DFT results

Q: What does r²SCAN+rVV10 give for a neutral N vacancy (next to 4 Ti and 2 Zr) in CrTi2ZrN4 in P4/mmm (32-atom cell)?
A: The DOS near EF (about ±0.4 eV) is 0.393 states/eV per atom, the spin polarization near the Fermi level is 7.29 % and the highest spin moment of any atom is 2.711 μ_B.

Task: estimate the MS2 result for the copper tin antimonide Cu₂SnSb in P6̄m2.
Answer: DOS near EF (about ±0.4 eV) 0.370 states/eV per atom

Q: What does r²SCAN give for TiMnRh2 in P4/mmm?
A: The DOS near EF (about ±0.4 eV) is 0.295 states/eV per atom, the spin polarization near the Fermi level is 8.93 % and the highest spin moment of any atom is 4.139 μ_B.

Task: estimate the HSE06 result for intermetallic TiCoAl₂ in Cmmm.
Answer: DOS near EF (about ±0.4 eV) 0.431 states/eV per atom

Task: estimate the PBEsol result for a tin-for-aluminum substitution (site 1 of 3) in ordered Mg₀.₅Zn₁.₅LaAl₂ in C222 (substitution level 1/12).
Answer: DOS near EF (about ±0.4 eV) 0.334 states/eV per atom

Task: estimate the LDA result for intermetallic ScCu₄Sn in F4̄3m.
Answer: DOS near EF (about ±0.4 eV) 0.600 states/eV per atom

Q: What does LDA (VWN) give for UPdBi2 in P4/nmm?
A: The DOS near EF (about ±0.4 eV) is 1.972 states/eV per atom and the highest spin moment of any atom is 1.985 μ_B.

Q: What does HSE06+D3(BJ) give for PtTe in R-3m?
A: The DOS near EF (about ±0.4 eV) is 0.374 states/eV per atom.

Q: What does rev-vdW-DF2 give for TaNb3Al12 in P2/m?
A: The DOS near EF (about ±0.4 eV) is 0.175 states/eV per atom.

Q: What does PBEsol give for Cu3AgP4Se4 in Pm?
A: The DOS near EF (about ±0.4 eV) is 0.213 states/eV per atom and the mixing energy relative to CuPSe and AgPSe in the Pnma structure is 8.379 meV atom⁻¹.

Q: What does BEEF-vdW give for intermetallic PtCu₄ in I4/m?
A: The DOS near EF (about ±0.4 eV) is 0.357 states/eV per atom.

Q: What does HSE06 give for the nickel aluminum antimonide Ni₁₂AlSb₃ in P4/mmm (lattice fixed to that of Ni₁₂AlAs₃)?
A: The DOS near EF (about ±0.4 eV) is 0.344 states/eV per atom.